First-principles data

Cu$_{2}$MgSnTe$_{4}$ [#121] | r2SCAN+rVV10 | root-mean-square displacement of tellurium along the c axis at 298 K 0.112 Å | rms displacement of Te perpendicular to c at 298 K 0.118 Å
B2 MnRh | r²SCAN | ε$_{2}$ at 3 eV excluding the intraband (Drude) term 17 | ε$_{2}$ at 5 eV excluding the intraband (Drude) term 8.3
MgPd$_{2}$Bi [#225] | r²SCAN | total DOS at the Fermi energy calculated with SOC 0.35 per eV per atom
CsAgCu$_{2}$S$_{2}$ [#12] | r2SCAN+rVV10 | magnitude of C$_{Q}$(S) 6.28 MHz | highest pure quadrupole resonance frequency of sulfur 3.17 MHz